Formula & System & Functional & Remark & Result \\
\hline
O$_{0.6}$Zn$_{0.2}$Sn$_{0.2}$ glass & Ti-on-Sn substitution (Ti$_\text{Sn}$), site average & HSE06 hybrid DFT & this method missed its lab check; a learned potential made the glass & vertical trap level above the valence band edge for q = +1 → 0 2.02 eV; unrelaxed charge transition level, energy below E$_{CBM}$, +1 → 0 in the +1 geometry 0.49 eV \\
O$_{0.6}$La$_{0.4}$ glass & Fe-on-La substitution (Fe$_\text{La}$), site average & HSE06 hybrid DFT & this method missed its lab check; a learned potential made the glass & vertical trap level above the valence band edge for q = -2 → -1 2.24 eV; unrelaxed charge transition level, energy below E$_{CBM}$, -2 → -1 in the -2 geometry 2.53 eV \\
O$_{0.6}$Sc$_{0.4}$ glass & interstitial O (O$_\text{i}$), site average & HSE06 hybrid DFT & this method missed its lab check; a learned potential made the glass & vertical trap level above the valence band edge for q = +1 → 0 2.79 eV; unrelaxed charge transition level, energy below E$_{CBM}$, +1 → 0 in the +1 geometry 2.69 eV; vertical trap level above the valence band edge for q = -1 → -2 3.40 eV; unrelaxed charge transition level, energy below E$_{CBM}$, -1 → -2 in the -1 geometry 2.08 eV; vertical trap level above the valence band edge for q = -2 → -1 0.16 eV; unrelaxed charge transition level, energy below E$_{CBM}$, -2 → -1 in the -2 geometry 5.36 eV \\
O$_{0.6667}$Zr$_{0.1667}$Si$_{0.1667}$ glass & W-on-Zr substitution (W$_\text{Zr}$), site average & HSE06 hybrid DFT & this method missed its lab check; a learned potential made the glass & vertical trap level above the valence band edge for q = 0 → +1 2.33 eV; unrelaxed charge transition level, energy below E$_{CBM}$, 0 → +1 in the 0 geometry 3.24 eV; vertical trap level above the valence band edge for q = -1 → 0 3.07 eV; unrelaxed charge transition level, energy below E$_{CBM}$, -1 → 0 in the -1 geometry 2.50 eV \\
amorphous SnO2 & Sn vacancy, mean over sites & HSE06 hybrid DFT & this method missed its lab check; a learned potential made the glass; often inside a band & vertical trap level above the valence band edge for q = -3 → -4 3.49 eV; unrelaxed charge transition level, energy below E$_{CBM}$, -3 → -4 in the -3 geometry -1.19 eV \\
Si$_{0.4}$N$_{0.4}$O$_{0.2}$ glass & Se-on-N substitution (Se$_\text{N}$), site average & HSE06 hybrid DFT & this method missed its lab check in oxides; a learned potential made the glass; only 3 of 6 sites gave a value & vertical trap level above the valence band edge for q = +2 → +1 1.15 eV; unrelaxed charge transition level, energy below E$_{CBM}$, +2 → +1 in the +2 geometry 3.65 eV; vertical trap level above the valence band edge for q = 0 → +1 0.43 eV; unrelaxed charge transition level, energy below E$_{CBM}$, 0 → +1 in the 0 geometry 4.28 eV \\
O$_{0.6667}$Hf$_{0.3333}$ glass & Cl interstitial defect (Cl$_\text{i}$), site average & HSE06 hybrid DFT & this method missed its lab check; a learned potential made the glass; only 2 of 6 sites gave a value & vertical trap level above the valence band edge for q = -1 → 0 0.04 eV; unrelaxed charge transition level, energy below E$_{CBM}$, -1 → 0 in the -1 geometry 5.64 eV \\
amorphous Al2O3 & Tl on Al's site, mean over sites & HSE06 hybrid DFT & this method missed its lab check; a learned potential made the glass & vertical trap level above the valence band edge for q = -2 → -1 1.24 eV; unrelaxed charge transition level, energy below E$_{CBM}$, -2 → -1 in the -2 geometry 4.22 eV \\
O$_{0.6}$La$_{0.2}$Al$_{0.2}$ glass & Ti-on-Al substitution (Ti$_\text{Al}$), site average & HSE06 hybrid DFT & this method missed its lab check; a learned potential made the glass & vertical trap level above the valence band edge for q = +1 → 0 5.07 eV; unrelaxed charge transition level, energy below E$_{CBM}$, +1 → 0 in the +1 geometry 0.19 eV; vertical trap level above the valence band edge for q = 0 → +1 1.94 eV; unrelaxed charge transition level, energy below E$_{CBM}$, 0 → +1 in the 0 geometry 3.33 eV; vertical trap level above the valence band edge for q = -1 → 0 3.44 eV; unrelaxed charge transition level, energy below E$_{CBM}$, -1 → 0 in the -1 geometry 1.83 eV \\
amorphous Al2SiO5 & As on Al's site, mean over sites & HSE06 hybrid DFT & this method missed its lab check; a learned potential made the glass; HSE06 spreads holes too much in silica & vertical trap level above the valence band edge for q = -1 → 0 2.23 eV; unrelaxed charge transition level, energy below E$_{CBM}$, -1 → 0 in the -1 geometry 3.50 eV \\
amorphous Y2O3 & Co on Y's site, mean over sites & HSE06 hybrid DFT & this method missed its lab check; a learned potential made the glass; only 2 of 5 sites gave a value & vertical trap level above the valence band edge for q = 0 → +1 -0.29 eV; unrelaxed charge transition level, energy below E$_{CBM}$, 0 → +1 in the 0 geometry 5.48 eV; vertical trap level above the valence band edge for q = -1 → -2 5.39 eV; unrelaxed charge transition level, energy below E$_{CBM}$, -1 → -2 in the -1 geometry -0.22 eV \\
O$_{0.6364}$La$_{0.1818}$Hf$_{0.1818}$ glass & In-on-Hf substitution (In$_\text{Hf}$), site average & HSE06 hybrid DFT & this method missed its lab check; a learned potential made the glass & vertical trap level above the valence band edge for q = 0 → -1 2.40 eV; unrelaxed charge transition level, energy below E$_{CBM}$, 0 → -1 in the 0 geometry 2.95 eV; vertical trap level above the valence band edge for q = -2 → -1 2.60 eV; unrelaxed charge transition level, energy below E$_{CBM}$, -2 → -1 in the -2 geometry 2.76 eV; vertical trap level above the valence band edge for q = -2 → -3 4.95 eV; unrelaxed charge transition level, energy below E$_{CBM}$, -2 → -3 in the -2 geometry 0.41 eV \\
O$_{0.4545}$Si$_{0.3636}$N$_{0.1818}$ glass & Te-on-Si substitution (Te$_\text{Si}$), site average & HSE06 hybrid DFT & this method missed its lab check in oxides; a learned potential made the glass; HSE06 spreads holes too much in silica; often inside a band & vertical trap level above the valence band edge for q = 0 → +1 -0.45 eV; unrelaxed charge transition level, energy below E$_{CBM}$, 0 → +1 in the 0 geometry 5.96 eV; vertical trap level above the valence band edge for q = 0 → -1 5.43 eV; unrelaxed charge transition level, energy below E$_{CBM}$, 0 → -1 in the 0 geometry 0.03 eV \\
amorphous InGaZnO4 & Ir on In's site, mean over sites & HSE06 hybrid DFT & this method missed its lab check; a learned potential made the glass; often inside a band & vertical trap level above the valence band edge for q = +1 → 0 3.03 eV; unrelaxed charge transition level, energy below E$_{CBM}$, +1 → 0 in the +1 geometry -0.32 eV \\
amorphous AlN & N vacancy, mean over sites & HSE06 hybrid DFT & this method missed its lab check in oxides; a learned potential made the glass; only 3 of 6 sites gave a value; often inside a band & vertical trap level above the valence band edge for q = 0 → -1 3.87 eV; unrelaxed charge transition level, energy below E$_{CBM}$, 0 → -1 in the 0 geometry -0.27 eV \\
O$_{0.625}$Al$_{0.25}$Hf$_{0.125}$ glass & Co-on-Al substitution (Co$_\text{Al}$), site average & HSE06 hybrid DFT & this method missed its lab check; a learned potential made the glass & vertical trap level above the valence band edge for q = -2 → -1 3.61 eV; unrelaxed charge transition level, energy below E$_{CBM}$, -2 → -1 in the -2 geometry 2.12 eV \\
N-Si glass (42.9 at.% Si, balance N) & C-on-Si substitution (C$_\text{Si}$), site average & HSE06 hybrid DFT & this method missed its lab check in oxides; a learned potential made the glass; only 1 of 6 sites gave a value & vertical trap level above the valence band edge for q = +1 → 0 1.07 eV; unrelaxed charge transition level, energy below E$_{CBM}$, +1 → 0 in the +1 geometry 3.03 eV \\